Computed values

GeV4Se8 (space group I-4m2) by DFT-r2SCAN → density 5.38 g/cm³ [observed: GeV4Se8 (cubic, F-43m): density 5.787 g/cm³ (calculated from X-ray cell)]
AlC2W (space group P3m1, No. 156) by DFT-HSE06 → lowest optical phonon at the zone centre (negative if imaginary) 186.5 cm⁻¹